- Mn3CrSn2(PO4)6 (P1): r2SCAN+U density-of-states mass of conduction electrons 6.7 m_0, CB effective density of states at room temperature 4.4e+20 cm^-3, separation between the lowest conduction band and the next one of the same spin 1.21 eV, effective mass of a hole (m*h) 20 m_0, mh* (DOS) 11 m_0, effective valence band density of states (300 K) 9.3e+20 cm^-3
- C12H9BrN4O (P-1): r2SCAN+rVV10 density-of-states mass of conduction electrons 4.8 m_0, CB effective density of states at room temperature 2.6e+20 cm^-3, energy separation to the next conduction band 0.12 eV, effective mass of a hole (m*h) 2.4 m_0, mh* (DOS) 7.2 m_0, effective valence band density of states (300 K) 4.9e+20 cm^-3